Calculated properties

Crystal, Space group, Theory, Remark, Result
orthorhombic Zr2NbN3, Immm, MACE-MPA-0 (machine-learned potential), -, unit cell volume (Z = 2) 141.9 Å³; volume per atom 11.82 Å³
trigonal Fe3CoPt2, P3m1, GGA-PBEsol, "doubtful: the run may have ended in a false, metastable or unconverged electronic or spin state", unit cell volume (Z = 1) 74.48 Å³
cubic krypton (Kr), Fm-3m, HSE06+D3, -, unit cell volume (4 atoms) 223.8 Å³
delafossite AgInO2, R-3m, GGA-PBE, -, unit cell volume (hexagonal axes) 187.0 Å³; number of formula units Z 3
cubic WNb, Fd-3m, r2SCAN+rVV10, -, unit cell volume (Z = 8) 266.5 Å³
SrMnAs2, Imm2, r²SCAN, -, unit cell volume 373.9 Å³; number of atoms in the cell 16
orthorhombic Ca3Ni2In7, Cmmm, r²SCAN, -, unit cell volume (Z = 2) 578.4 Å³
TaOI3, P63/mcm, r2SCAN+rVV10, -, unit cell volume 374.9 Å³; number of formula units Z 2
rhombohedral CsAcS2, R3m, r2SCAN+rVV10, -, unit cell volume (hexagonal axes) 415.6 Å³; number of formula units Z 3
tetragonal IrNiSi4, P4/mmm, MACE-MPA-0 (machine-learned potential), -, unit cell volume (6 atoms) 87.15 Å³
rhombohedral Ba2Ag2Te3, R-3m, r2SCAN+rVV10, -, unit cell volume (hexagonal axes) 717.4 Å³; number of atoms in the cell 21
orthorhombic KCuHfTe3, Cmcm, GGA-PBE, -, unit cell volume (24 atoms) 724.3 Å³
orthorhombic Sr5Sn2P6, Pbam, r²SCAN, -, unit cell volume (Z = 2) 705.4 Å³
hexagonal Ir3Ni, P-6m2, GGA-PBEsol, -, unit cell volume 53.27 Å³; number of atoms in the cell 4; volume per atom 13.32 Å³
hexagonal EuCu2Al3, P6/mmm, GGA-PBEsol, -, unit cell volume 101.3 Å³; number of atoms in the cell 6
monoclinic SrTeSe2, Pm, r2SCAN+rVV10, -, unit cell volume (Z = 2) 242.9 Å³; volume per atom 30.36 Å³
cubic FeNi2Cd3, Fd-3m, GGA-PBE, -, unit cell volume 1527 Å³; number of atoms in the cell 96
monoclinic CsRbHfCl2I4, Cm, LDA, -, unit cell volume (18 atoms) 617.9 Å³; volume per atom 34.33 Å³
monoclinic Cs2Ge2Te5, C2/c, r2SCAN+rVV10, -, unit cell volume (72 atoms) 3015 Å³
zinc-blende gallium nitride, F-43m, r2SCAN+rVV10, -, unit cell volume 90.92 Å³; number of formula units Z 4
tetragonal Rh2PdSb, P4/mmm, r²SCAN, -, unit cell volume (Z = 1) 61.76 Å³
trigonal Al2PAs, P3m1, SCAN, -, unit cell volume (4 atoms) 86.50 Å³
tetragonal Cs2TlAlCl6, P4/mmm, GGA-PBEsol, -, unit cell volume 309.4 Å³; number of atoms in the cell 10
tetragonal Fe5GaCd2, P4/mmm, GGA-PBEsol, -, unit cell volume 216.1 Å³; number of atoms in the cell 16; volume per atom 13.51 Å³
D022 TaAl3, I4/mmm, GGA-PBEsol, -, unit cell volume (Z = 2) 124.8 Å³; volume per atom 15.60 Å³
cubic ZrZnGa, F-43m, GGA-PBEsol, -, unit cell volume 219.2 Å³; number of formula units Z 4
monoclinic SnGe, C2/m, GGA-PBEsol, -, unit cell volume 455.8 Å³; number of formula units Z 8
tetragonal Ta3Zr2C5, I4/mmm, GGA-PBEsol, -, unit cell volume 232.3 Å³; number of formula units Z 2
rhombohedral BaTiO3, R3m, SevenNet-l3i5 (machine-learned potential), -, "unit cell volume (hexagonal axes, Z = 3) 203.3 Å³; volume per atom 13.55 Å³"
monoclinic Ba3CrTa2O9, C2/m, r2SCAN+U, -, unit cell volume (Z = 2) 419.4 Å³
cubic Co2AlGe, Fm-3m, GGA-PBEsol, -, unit cell volume (16 atoms) 182.6 Å³
orthorhombic HfRhSi, Pnma, r²SCAN, -, unit cell volume 187.4 Å³; number of formula units Z 4